{"formula": "orthorhombic UOsB4", "sg": "#65", "xc": "DFT (r2SCAN)", "E_above_hull [meV per atom]": 0.0, "cohesive energy of the solid [eV atom⁻¹]": 6.92, "DOS(EF) [per eV per atom]": 0.45, "band-structure Sommerfeld coefficient γ_band [mJ/(mol K²)]": 6.36, "ρ_calc [g/cc]": 12.7, "formation enthalpy with spin-orbit coupling [eV atom⁻¹]": -0.549}
{"formula": "TlCu6O8Br", "sg": "Fm-3m", "xc": "DFT (r2SCAN)", "E_above_hull [meV per atom]": 0.0, "cohesive energy of the solid [eV atom⁻¹]": 3.86, "DOS(EF) [per eV per atom]": 0.15, "band-structure Sommerfeld coefficient γ_band [mJ/(mol K²)]": 5.8, "ρ_calc [g/cc]": 6.79, "formation enthalpy with spin-orbit coupling [eV atom⁻¹]": -0.765}
{"formula": "rhombohedral UOBr", "sg": "#166", "xc": "r²SCAN+rVV10", "E_above_hull [meV per atom]": 25, "cohesive energy of the solid [eV atom⁻¹]": 6.14, "DOS(EF) [per eV per atom]": 0.05, "band-structure Sommerfeld coefficient γ_band [mJ/(mol K²)]": 0.33, "ρ_calc [g/cc]": 8.25, "formation enthalpy with spin-orbit coupling [eV atom⁻¹]": -2.671}
{"formula": "orthorhombic Sc5Ag2", "sg": "#72", "xc": "DFT (r2SCAN)", "E_above_hull [meV per atom]": 70, "cohesive energy of the solid [eV atom⁻¹]": 3.79, "DOS(EF) [per eV per atom]": 0.77, "band-structure Sommerfeld coefficient γ_band [mJ/(mol K²)]": 12.67, "ρ_calc [g/cc]": 4.69}
{"formula": "orthorhombic Pd3Sn2P", "sg": "#36", "xc": "DFT (r2SCAN)", "E_above_hull [meV per atom]": 41, "cohesive energy of the solid [eV atom⁻¹]": 4.17, "DOS(EF) [per eV per atom]": 0.30, "band-structure Sommerfeld coefficient γ_band [mJ/(mol K²)]": 4.26, "ρ_calc [g/cc]": 8.93, "formation enthalpy with spin-orbit coupling [eV atom⁻¹]": -0.464}
{"formula": "orthorhombic Mg5Sb4", "sg": "#64", "xc": "DFT (r2SCAN)", "E_above_hull [meV per atom]": 158, "cohesive energy of the solid [eV atom⁻¹]": 2.40, "DOS(EF) [per eV per atom]": 0.21, "band-structure Sommerfeld coefficient γ_band [mJ/(mol K²)]": 4.50, "ρ_calc [g/cc]": 4.52, "formation enthalpy with spin-orbit coupling [eV atom⁻¹]": -0.321}
{"formula": "La2Ni3Sn5", "sg": "Ibam", "xc": "DFT (r2SCAN)", "E_above_hull [meV per atom]": 34, "cohesive energy of the solid [eV atom⁻¹]": 4.38, "DOS(EF) [per eV per atom]": 0.35, "band-structure Sommerfeld coefficient γ_band [mJ/(mol K²)]": 8.2, "ρ_calc [g/cc]": 8.02, "formation enthalpy with spin-orbit coupling [eV atom⁻¹]": -0.567}
{"formula": "tetragonal CoNi2", "sg": "#141", "xc": "DFT (r2SCAN)", "E_above_hull [meV per atom]": 13, "cohesive energy of the solid [eV atom⁻¹]": 4.68, "DOS(EF) [per eV per atom]": 0.78, "band-structure Sommerfeld coefficient γ_band [mJ/(mol K²)]": 5.55, "ρ_calc [g/cc]": 9.20}
{"formula": "Cs3Sn2I9", "sg": "P-3m1", "xc": "r²SCAN+rVV10", "E_above_hull [meV per atom]": 4, "cohesive energy of the solid [eV atom⁻¹]": 2.67, "DOS(EF) [per eV per atom]": 0.06, "band-structure Sommerfeld coefficient γ_band [mJ/(mol K²)]": 2.0, "ρ_calc [g/cc]": 4.80, "formation enthalpy with spin-orbit coupling [eV atom⁻¹]": -1.063}
{"formula": "monoclinic Ca3La2YTe6", "sg": "#12", "xc": "r²SCAN+rVV10", "E_above_hull [meV per atom]": 41, "cohesive energy of the solid [eV atom⁻¹]": 4.67, "DOS(EF) [per eV per atom]": 0.43, "band-structure Sommerfeld coefficient γ_band [mJ/(mol K²)]": 12.2, "ρ_calc [g/cc]": 5.44, "formation enthalpy with spin-orbit coupling [eV atom⁻¹]": -1.792}
{"formula": "tetragonal NbPt5Cu", "sg": "#123", "xc": "DFT (r2SCAN)", "E_above_hull [meV per atom]": 77, "cohesive energy of the solid [eV atom⁻¹]": 5.96, "DOS(EF) [per eV per atom]": 0.88, "band-structure Sommerfeld coefficient γ_band [mJ/(mol K²)]": 14.56, "ρ_calc [g/cc]": 17.13, "formation enthalpy with spin-orbit coupling [eV atom⁻¹]": -0.408}
{"formula": "tetragonal LaMg2In", "sg": "#123", "xc": "DFT (r2SCAN)", "E_above_hull [meV per atom]": 104, "cohesive energy of the solid [eV atom⁻¹]": 2.74, "DOS(EF) [per eV per atom]": 0.60, "band-structure Sommerfeld coefficient γ_band [mJ/(mol K²)]": 5.64, "ρ_calc [g/cc]": 4.59}
{"formula": "Mg3AuSn", "sg": "Pmma", "xc": "DFT (r2SCAN)", "E_above_hull [meV per atom]": 109, "cohesive energy of the solid [eV atom⁻¹]": 2.66, "DOS(EF) [per eV per atom]": 0.32, "band-structure Sommerfeld coefficient γ_band [mJ/(mol K²)]": 3.75, "ρ_calc [g/cc]": 5.97, "formation enthalpy with spin-orbit coupling [eV atom⁻¹]": -0.305}
{"formula": "tetragonal La3CuZn2", "sg": "#123", "xc": "DFT (r2SCAN)", "E_above_hull [meV per atom]": 21, "cohesive energy of the solid [eV atom⁻¹]": 3.36, "DOS(EF) [per eV per atom]": 0.96, "band-structure Sommerfeld coefficient γ_band [mJ/(mol K²)]": 13.56, "ρ_calc [g/cc]": 6.57}
{"formula": "hexagonal HoGa3", "sg": "#194", "xc": "DFT (r2SCAN)", "E_above_hull [meV per atom]": 13, "DOS(EF) [per eV per atom]": 0.34, "band-structure Sommerfeld coefficient γ_band [mJ/(mol K²)]": 3.24, "ρ_calc [g/cc]": 8.31, "measured": "HoGa3 (δ, β-PuAl3 type, P63/mmc): density = 8.26 g/cm³ (X-ray diffraction)"}
{"formula": "monoclinic ZnGa4Al2", "sg": "#11", "xc": "DFT (r2SCAN)", "E_above_hull [meV per atom]": 121, "cohesive energy of the solid [eV atom⁻¹]": 2.74, "DOS(EF) [per eV per atom]": 0.35, "band-structure Sommerfeld coefficient γ_band [mJ/(mol K²)]": 5.74, "ρ_calc [g/cc]": 5.38}
{"formula": "orthorhombic Mg5Au", "sg": "#65", "xc": "DFT (r2SCAN)", "E_above_hull [meV per atom]": 78, "cohesive energy of the solid [eV atom⁻¹]": 2.21, "DOS(EF) [per eV per atom]": 0.30, "band-structure Sommerfeld coefficient γ_band [mJ/(mol K²)]": 4.20, "ρ_calc [g/cc]": 4.39, "formation enthalpy with spin-orbit coupling [eV atom⁻¹]": -0.219}
{"formula": "Y4Mo2Si3C3", "sg": "C2/c", "xc": "DFT (r2SCAN)", "E_above_hull [meV per atom]": 78, "cohesive energy of the solid [eV atom⁻¹]": 5.95, "DOS(EF) [per eV per atom]": 0.36, "band-structure Sommerfeld coefficient γ_band [mJ/(mol K²)]": 10.1, "ρ_calc [g/cc]": 5.51}
{"formula": "tetragonal Sc2ZrAl5", "sg": "#139", "xc": "DFT (r2SCAN)", "E_above_hull [meV per atom]": 54, "cohesive energy of the solid [eV atom⁻¹]": 4.46, "DOS(EF) [per eV per atom]": 0.37, "band-structure Sommerfeld coefficient γ_band [mJ/(mol K²)]": 7.04, "ρ_calc [g/cc]": 3.62}
{"formula": "monoclinic BaSrMg2", "sg": "#8", "xc": "DFT (r2SCAN)", "E_above_hull [meV per atom]": 72, "cohesive energy of the solid [eV atom⁻¹]": 1.83, "DOS(EF) [per eV per atom]": 0.79, "band-structure Sommerfeld coefficient γ_band [mJ/(mol K²)]": 7.44, "ρ_calc [g/cc]": 2.91}
{"formula": "La2NiSi", "sg": "Amm2", "xc": "DFT (r2SCAN)", "E_above_hull [meV per atom]": 33, "cohesive energy of the solid [eV atom⁻¹]": 4.87, "DOS(EF) [per eV per atom]": 0.66, "band-structure Sommerfeld coefficient γ_band [mJ/(mol K²)]": 6.24, "ρ_calc [g/cc]": 6.26}
{"formula": "monoclinic YGaGe", "sg": "#9", "xc": "DFT (r2SCAN)", "E_above_hull [meV per atom]": 19, "cohesive energy of the solid [eV atom⁻¹]": 4.33, "DOS(EF) [per eV per atom]": 0.11, "band-structure Sommerfeld coefficient γ_band [mJ/(mol K²)]": 0.75, "ρ_calc [g/cc]": 6.17}
{"formula": "SrMgPd2Zn2", "sg": "P-3m1", "xc": "DFT (r2SCAN)", "E_above_hull [meV per atom]": 17, "cohesive energy of the solid [eV atom⁻¹]": 2.99, "DOS(EF) [per eV per atom]": 0.39, "band-structure Sommerfeld coefficient γ_band [mJ/(mol K²)]": 5.58, "ρ_calc [g/cc]": 6.25}
{"formula": "tetragonal Fe4CoRh3", "sg": "#123", "xc": "DFT (r2SCAN)", "E_above_hull [meV per atom]": 10, "cohesive energy of the solid [eV atom⁻¹]": 5.19, "DOS(EF) [per eV per atom]": 0.78, "band-structure Sommerfeld coefficient γ_band [mJ/(mol K²)]": 14.64, "ρ_calc [g/cc]": 9.50}
{"formula": "monoclinic Hf5Zr2N2", "sg": "#12", "xc": "DFT (r2SCAN)", "E_above_hull [meV per atom]": 99, "cohesive energy of the solid [eV atom⁻¹]": 6.70, "DOS(EF) [per eV per atom]": 0.86, "band-structure Sommerfeld coefficient γ_band [mJ/(mol K²)]": 18.27, "ρ_calc [g/cc]": 11.2, "formation enthalpy with spin-orbit coupling [eV atom⁻¹]": -0.838}
{"formula": "orthorhombic Mn2Pt3Al", "sg": "#65", "xc": "DFT (r2SCAN)", "E_above_hull [meV per atom]": 11, "cohesive energy of the solid [eV atom⁻¹]": 5.38, "DOS(EF) [per eV per atom]": 0.20, "band-structure Sommerfeld coefficient γ_band [mJ/(mol K²)]": 2.82, "ρ_calc [g/cc]": 13.67, "formation enthalpy with spin-orbit coupling [eV atom⁻¹]": -0.840}
{"formula": "LaZrZn17", "sg": "R3m", "xc": "DFT (r2SCAN)", "E_above_hull [meV per atom]": 26, "cohesive energy of the solid [eV atom⁻¹]": 2.06, "DOS(EF) [per eV per atom]": 0.18, "band-structure Sommerfeld coefficient γ_band [mJ/(mol K²)]": 8.2, "ρ_calc [g/cc]": 7.59}
{"formula": "rhombohedral MgAg4Sb2", "sg": "#166", "xc": "DFT (r2SCAN)", "E_above_hull [meV per atom]": 87, "cohesive energy of the solid [eV atom⁻¹]": 2.65, "DOS(EF) [per eV per atom]": 0.21, "band-structure Sommerfeld coefficient γ_band [mJ/(mol K²)]": 3.50, "ρ_calc [g/cc]": 7.90, "formation enthalpy with spin-orbit coupling [eV atom⁻¹]": -0.035}
{"formula": "orthorhombic Mn5Fe3", "sg": "#65", "xc": "DFT (r2SCAN)", "E_above_hull [meV per atom]": 71, "cohesive energy of the solid [eV atom⁻¹]": 3.70, "DOS(EF) [per eV per atom]": 0.54, "band-structure Sommerfeld coefficient γ_band [mJ/(mol K²)]": 10.24, "ρ_calc [g/cc]": 7.25}
{"formula": "cubic Zn4GaSn", "sg": "#216", "xc": "DFT (r2SCAN)", "E_above_hull [meV per atom]": 169, "cohesive energy of the solid [eV atom⁻¹]": 1.83, "DOS(EF) [per eV per atom]": 0.33, "band-structure Sommerfeld coefficient γ_band [mJ/(mol K²)]": 4.68, "ρ_calc [g/cc]": 7.15, "formation enthalpy with spin-orbit coupling [eV atom⁻¹]": 0.171}
{"formula": "orthorhombic Ag3Au2Zn2", "sg": "#71", "xc": "DFT (r2SCAN)", "E_above_hull [meV per atom]": 61, "cohesive energy of the solid [eV atom⁻¹]": 2.71, "DOS(EF) [per eV per atom]": 0.31, "band-structure Sommerfeld coefficient γ_band [mJ/(mol K²)]": 5.11, "ρ_calc [g/cc]": 12.06, "formation enthalpy with spin-orbit coupling [eV atom⁻¹]": -0.087}
{"formula": "orthorhombic Ag4Zn", "sg": "#71", "xc": "DFT (r2SCAN)", "E_above_hull [meV per atom]": 17, "cohesive energy of the solid [eV atom⁻¹]": 2.60, "DOS(EF) [per eV per atom]": 0.26, "band-structure Sommerfeld coefficient γ_band [mJ/(mol K²)]": 3.10, "ρ_calc [g/cc]": 9.91}